crystal	space group	theory	result
CaAlSn2	I4/mmm	r²SCAN	DOS at the Fermi level (SOC included) 0.31 per eV per atom
HfZrPd2	Amm2	r²SCAN	DOS at the Fermi level (SOC included) 0.53 per eV per atom
Hf3Zr	P63/mmc	r²SCAN	DOS at the Fermi level (SOC included) 0.66 per eV per atom; E_coh (SOC) 5.91 eV atom⁻¹
W3CoB3	Cmcm	r²SCAN	DOS at the Fermi level (SOC included) 0.37 per eV per atom; E_coh (SOC) 6.98 eV atom⁻¹
HfTi2Rh	Immm	r²SCAN	DOS at the Fermi level (SOC included) 0.76 per eV per atom; E_coh (SOC) 5.63 eV atom⁻¹
ZrTaZn4	F-43m	r²SCAN	DOS at the Fermi level (SOC included) 0.51 per eV per atom; E_coh (SOC) 3.39 eV atom⁻¹
Ta2Pd8Ga	Immm	r²SCAN	DOS at the Fermi level (SOC included) 0.32 per eV per atom
CuHgH2F8	P-1	r2SCAN+rVV10	DOS at the Fermi level (SOC included) 0.27 per eV per atom
AcPa3O8	R-3m	r²SCAN	DOS at the Fermi level (SOC included) 0.40 per eV per atom
Mg4Pt3	R-3m	r²SCAN	DOS at the Fermi level (SOC included) 0.30 per eV per atom; E_coh (SOC) 3.95 eV atom⁻¹
Ba2IrPdAl4	Amm2	r²SCAN	DOS at the Fermi level (SOC included) 0.56 per eV per atom
SrInSn2	P4/mmm	r²SCAN	DOS at the Fermi level (SOC included) 0.46 per eV per atom
EuUO4	R-3m	r²SCAN	DOS at the Fermi level (SOC included) 0.82 per eV per atom
ScW4Mo5	P4/mmm	r²SCAN	DOS at the Fermi level (SOC included) 0.53 per eV per atom
Cs6Rb2Au2O	C2/m	r²SCAN	DOS at the Fermi level (SOC included) 0.52 per eV per atom
La4Ir8P7	P21/m	r²SCAN	DOS at the Fermi level (SOC included) 0.34 per eV per atom; E_coh (SOC) 5.89 eV atom⁻¹